Calculated properties

Sn2PtPdSr (I-4m2)
functional: DFT-r2SCAN
interband ε2 (0.5 eV): 49
interband ε2 (0.75 eV): 24
interband ε2 (1 eV): 18
interband ε2 (1.25 eV): 14
interband ε2 (1.5 eV): 11
interband ε2 (2 eV): 8.1

nickel germanide (P4/nmm)
functional: DFT-r2SCAN
shear modulus: 51.6 GPa
Young's modulus: 139 GPa
Poisson ratio: 0.35
density: 8.41 g/cm³
hydrostatic bulk modulus: 146 GPa
universal anisotropy index: 6.5

CsSc2Br6 (C2/m)
functional: r2SCAN+rVV10
net magnetic moment: 0.00 μB/atom

SnAg4Ba2Sb3 (P-4m2)
functional: r2SCAN+rVV10
theoretical band gap: 0.00 eV

PtNiW (Imm2)
functional: DFT-r2SCAN
permittivity at 633 nm (ε1): 7.5
permittivity at 633 nm (ε2): 32

PdLaGe2 (Cmcm)
functional: DFT-r2SCAN
bulk modulus: 97 GPa

BaCaMg (I4mm)
functional: DFT-r2SCAN
interband ε2 (3 eV): 5.1
interband ε2 (5 eV): 2.7

Al2Pd8Ta (C2/m)
functional: DFT-r2SCAN
plasma frequency: 3.54 eV
rms Fermi velocity: 3.89 ×10⁵ m/s
resistivity times mean free path: 17.1 ×10⁻¹⁶ Ω m²
lowest plasma frequency: 3.01 eV
highest plasma frequency: 3.79 eV
resistivity times mean free path along best axis: 15.0 ×10⁻¹⁶ Ω m²

Nb3Se2Te4 (P-6m2)
functional: r2SCAN+rVV10
density: 6.607 g/cm³
mean distance to the nearest neighbour: 2.739 Å
lattice constant a: 3.603 Å
lattice constant c: 21.18 Å
mean distance from the Nb site to its 6 nearest neighbours: 2.739 Å

GaMg3Ba4 (P4/mmm)
functional: DFT-r2SCAN
interband ε2 (0.5 eV): 62
interband ε2 (0.75 eV): 43
interband ε2 (1 eV): 20
interband ε2 (1.25 eV): 15
interband ε2 (1.5 eV): 12
interband ε2 (2 eV): 13

Sc6GeAs3P2 (C2/m)
functional: DFT-r2SCAN
mean Bader basin volume (Sc): 11.0 Å³
mean Bader basin volume (Ge): 29.6 Å³
mean Bader basin volume (As): 29.4 Å³
mean Bader basin volume (P): 28.1 Å³

Aurivillius NbBi2O5F (Pca21)
functional: DFT-HSE06
theoretical least direct gap: 3.64 eV
theoretical band gap with spin-orbit coupling: 3.38 eV
theoretical least direct gap with spin-orbit coupling: 3.38 eV

IrAl3 (P63/mmc), Ta substituting for Ir, 5.56% Ta
functional: DFT (LDA)
density of states within about 0.4 eV of the Fermi level: 0.215 states/eV per atom

YSc2In9 (P4/mmm)
functional: DFT-r2SCAN
reflectance (450 nm): 62 %
reflectance (550 nm): 71 %
reflectance (633 nm): 72 %
reflectance (650 nm): 72 %

Al3Zr12Mg (P4/mmm)
functional: DFT-r2SCAN
states at the Fermi level per eV per atom of its element (Zr 4d): 0.93
states at the Fermi level per eV per atom of its element (Al 3p): 0.19

FeSr2O3Cl (P4/nmm)
functional: r2SCAN+U
rms displacement at 298 K (Sr, c): 0.082 Å
rms displacement at 298 K (Sr, perpendicular to c): 0.083 Å
rms displacement at 298 K (Fe, c): 0.076 Å
rms displacement at 298 K (Fe, perpendicular to c): 0.064 Å
rms displacement at 298 K (O, c): 0.094 Å
rms displacement at 298 K (O, perpendicular to c): 0.091 Å

InCu2 (Fd-3m)
functional: MACE-MPA-0 (machine-learned potential)
volume: 15.5 Å³/atom

CuRu9Fe2 (P4/mmm)
functional: DFT-r2SCAN
remark: doubtful
volume: 13.3 Å³/atom

AlYS3 (Pnma)
functional: DFT-r2SCAN
formation energy: -1.79 eV/atom

Zn2TaMg (P4/mmm)
functional: DFT-r2SCAN
nearest neighbours (Ta–Zn): 2.79 Å
nearest neighbours (Mg–Zn): 2.80 Å

HfTaVC2 (R3m), (11-20) surface, 9.3 Å film
functional: DFT-r2SCAN
density of states within about 0.2 eV of the Fermi level: 0.447 states/eV per atom

Na2Bi(CO3)(PO4) (P21/m)
functional: r2SCAN+SOC
r2SCAN gap with the coupling: 3.60 eV

Ag5YBa2S6(010) surface (C2/m), Ag5YBa2S6 termination above Ag5YBa2S6, from the bulk band edges
functional: DFT-HSE06
surface electron affinity: 2.80 eV

Zr4HfAlN6 (C2/m)
functional: DFT-r2SCAN
shortest distance from Zr to its first shell of neighbours: 2.042 Å
longest distance from Zr to its first shell of neighbours: 2.499 Å

NH3 (P213)
functional: r2SCAN+rVV10
electron density of states mass: 0.50 m_e
effective density of conduction states at 300 K: 9e+18 per cm³
distance to the next conduction band: 2.58 eV
hole mass: 5.8 m_e
hole density of states mass: 5.0 m_e
effective density of valence states at 300 K: 2.8e+20 per cm³

Ga4ZnAu3Sr2 (P-4m2)
functional: DFT-r2SCAN
bulk modulus: 75 GPa

PbZnBP2O9 (P-1)
functional: r2SCAN shifted to the HSE06 gap
refractive index at long wavelengths: 1.77
electronic permittivity: 3.14
refractive index at 589 nm: 1.82
birefringence at long wavelengths: 0.067
birefringence at 589 nm: 0.113
onset of direct absorption at 1 per μm: 2.70 eV

Al2CaSiO6 (Cc)
functional: DFT-r2SCAN
remark: signs depend on the cell's orientation
piezoelectric stress coefficient (e11): -0.36 C/m²
piezoelectric stress coefficient (e12): -0.44 C/m²
piezoelectric stress coefficient (e13): -0.08 C/m²
piezoelectric stress coefficient (e15): 0.13 C/m²
piezoelectric stress coefficient (e24): 0.06 C/m²
piezoelectric stress coefficient (e26): -0.07 C/m²

cesium tantalate (Pm-3m)
functional: LMBJ
theoretical band gap: 3.08 eV

C24H22Na2O12P4 (P-1)
functional: r2SCAN+rVV10
energy above hull: 111 meV/atom
cohesive energy: 5.16 eV/atom
density: 1.81 g/cm³

MgCu3Zn2 (P63/mmc)
functional: DFT-r2SCAN
volume: 13.6 Å³/atom

Y8Sn5Bi (I-4)
functional: DFT-r2SCAN
formation energy: -0.90 eV/atom